First-principles data

C$_8$H$_6$N$_3$NaO$_2$ (space group C2/c); r2SCAN+rVV10; electron mass within layers 4.1 m_e; electron density of states mass 3.6 m_e; effective density of conduction states at 300 K 1.7e+20 per cm³; distance to the next conduction band 0.00 eV; hole mass 11 m_e; hole mass within layers 7.4 m_e
ScCmCl$_6$ (space group C2); r2SCAN+rVV10; electron mass within layers 16 m_e; electron density of states mass 11 m_e; effective density of conduction states at 300 K 9.7e+20 per cm³; distance to the next conduction band of its spin 0.00 eV; distance to the conduction bottom of the other spin 0.07 eV; hole mass 2.6 m_e
AuTiF$_6$ (gold titanium fluoride) (space group C2/m); r2SCAN+U+rVV10; electron mass within layers 12 m_e; electron density of states mass 22 m_e; effective density of conduction states at 300 K 2.6e+21 per cm³; distance to the next conduction band of its spin 1.61 eV; hole mass 25 m_e; hole mass within layers 18 m_e
CuHPO3·2H2O (space group P21/c); r2SCAN+rVV10; electron mass within layers 15 m_e; electron density of states mass 20 m_e; effective density of conduction states at 300 K 2.2e+21 per cm³; distance to the next conduction band of its spin 0.00 eV; hole mass 21 m_e; hole mass within layers 20 m_e